Simulation summary

Within DFT-LDA, TiN is found to have a conventional cell volume of 73.03 Å³ and a number of atoms in the cell of 8.
Ta (Im-3m) was studied in GGA-PBE, where its conventional cell volume (2 atoms) equals 36.63 Å³ and its volume per atom equals 18.31 Å³.
Li₂Pd (R3m) was studied in PET-OMAD-S (machine-learned potential), where its conventional cell volume (hexagonal axes) equals 136.0 Å³ and its number of atoms in the cell equals 9.
MgSnAl₄O₈ (F4̄3m) was studied in SevenNet-l3i5 (machine-learned potential), where its conventional cell volume equals 609.6 Å³ and its number of atoms in the cell equals 56.
Within r2SCAN+rVV10, Hf₂MoSe₄Te₂ (P6̄m2) is found to have a conventional cell volume of 234.4 Å³ and a number of atoms in the cell of 9.
RbTlSc₂Se₄ (P6̄m2) was studied in HSE, where its conventional cell volume (Z = 1) equals 214.9 Å³ and its volume per atom equals 26.87 Å³.
Cu₂ScInS₄ (P222₁) was studied in GGA-PBEsol, where its conventional cell volume (16 atoms) equals 328.5 Å³ and its volume per atom equals 20.53 Å³.
Within r2SCAN+rVV10, Sn₃GeSe₄ (Cmc2₁) is found to have a conventional cell volume of 845.4 Å³ and a number of atoms in the cell of 32.
BaCdAlF₇ (Cmce) was studied in r²SCAN, where its conventional cell volume (80 atoms) equals 1062 Å³.
Within PET-OMAD-S (machine-learned potential), Hg₂Zn₃S₂Te₃ (R3m) is found to have a conventional cell volume (hexagonal axes, 30 atoms) of 805.2 Å³.
Within GGA-PBEsol, Ni8AgAu3 (P-6m2) is found to have a conventional cell volume of 154.1 Å³ and a number of formula units Z of 1.
Within SevenNet-0 (machine-learned potential), NbRu₄Al₃ (Pmmm) is found to have a conventional cell volume (Z = 1) of 113.3 Å³ and a volume per atom of 14.16 Å³.